First-principles data

* CsKS [F-43m]: PBEsol shear modulus (Hill average) 5.71 GPa, Young's modulus (Hill average) 15.45 GPa, elastic constant C11 30.37 GPa, elastic constant C12 11.11 GPa, elastic constant C44 3.97 GPa